Computed values

| Crystal | Space group | Theory | Result |
|---|---|---|---|
| Y2ScInSb4 | I-4m2 | DFT (PBEsol) | cell volume V (16 atoms) 447.3 Å³ |
| MnZr<sub>3</sub>Ba<sub>4</sub>O<sub>12</sub> | P4/mmm | PBE+U | conventional cell volume (20 atoms) 291.8 Å³; volume per atom 14.59 Å³ |
| NH4FeCl4 | I41/a | r²SCAN+rVV10 | volume of the conventional unit cell 697.2 Å³; number of atoms in the cell 40 |
| orthorhombic ZrSrO<sub>3</sub> | Pnma | PET-OMat-S (machine-learned potential) | volume of the conventional unit cell (20 atoms) 283.1 Å³ |
| WSSe | P-3m1 | PET-OMAD-S+D3(BJ) (machine-learned potential) | unit cell volume 106.1 Å³; number of formula units Z 2 |
| CoNaSi | P4/nmm | DFT (r2SCAN) | unit cell volume (6 atoms) 102.2 Å³ |
| HfW<sub>4</sub>CN<sub>4</sub> | R3m | DFT (PBEsol) | volume of the conventional unit cell (hexagonal axes) 310.3 Å³; number of formula units Z 3 |
| NbTaC | P3m1 | PET-OMat-S (machine-learned potential) | volume of the conventional unit cell 127.1 Å³; number of atoms in the cell 9 |
| Cs5AgSeS2 | Cm | DFT (PBE) | cell volume (18 atoms) 798.2 Å³ |
| Ta4Ti2C3N3 | P-62m | DFT (PBEsol) | volume of the unit cell 128.0 Å³; number of formula units Z 1 |
| In<sub>4</sub>Rh<sub>3</sub>Ir | Im-3m | r²SCAN+SOC | conventional cell volume 264.5 Å³; number of formula units Z 2 |
| Sn<sub>2</sub>GeSi | C2 | GFN1-xTB (tight binding) | conventional cell volume 223.4 Å³; number of atoms in the cell 8 |
| Fe<sub>4</sub>Li<sub>2</sub>O<sub>7</sub> | P1 | r²SCAN+U | unit cell volume 125.7 Å³; number of formula units Z 1; volume per atom 9.670 Å³ |
| ZnAg<sub>2</sub>GeSe<sub>2</sub>Te<sub>2</sub> | P1 | PET-MAD-S 1.6 (machine-learned potential) | cell volume V 449.7 Å³; number of formula units Z 2 |
| Ga<sub>3</sub>Y | Pm-3m | DFT (LDA) | conventional cell volume 72.04 Å³; number of formula units Z 1; volume per atom 18.01 Å³ |
| ScIrPtSn | I-4m2 | OFR2 | volume of the unit cell (Z = 2) 133.7 Å³; volume per atom 16.71 Å³ |
| 2H-Au | - | PET-OMat-S (machine-learned potential) | unit cell volume 35.95 Å³; number of atoms in the cell 2 |
| HfVI6 | P-31m | r²SCAN+D4 | unit cell volume 308.9 Å³; number of formula units Z 1 |
| Ag<sub>2</sub>Cu<sub>3</sub>Ru<sub>4</sub> | Imm2 | DFT (PBEsol) | unit cell volume 241.8 Å³; number of atoms in the cell 18; volume per atom 13.43 Å³ |
| AuLi<sub>4</sub>N | Pmma | DFT (r2SCAN) | volume of the unit cell 167.6 Å³; number of formula units Z 2 |
| In<sub>2</sub>NiAgAu<sub>2</sub> | C2 | DFT (PBEsol) | cell volume (12 atoms) 213.7 Å³ |
| Y2Au2SiGe | Cm | hybrid DFT (HSE06) | cell volume 492.0 Å³; number of formula units Z 4 |
| WMo2Al | Fm-3m | DFT (r2SCAN) | unit-cell volume 246.4 Å³; number of atoms in the cell 16 |
| Ga<sub>3</sub>WMo<sub>2</sub>O<sub>12</sub> | C2/m | DFT (PBEsol) | unit cell volume (36 atoms) 381.4 Å³ |